Simulation summary

compound & symmetry & theory & result \\
\hline
Mg3Pd7Si4 & C2/m & r2SCAN & ρλ figure of merit along the worst transport axis 19.2 ×10⁻¹⁶ Ω m² \\
Mg6In5Ga & C2/m & r2SCAN & spectral width of the indefinite-permittivity range 0.00 eV; interband ε2 averaged over 800–2500 nm 39 \\